Computed values

r²SCAN+U run on rhombohedral Fe3MoO6 [R3] finished: magnetic moment = 2.0 μB/formula unit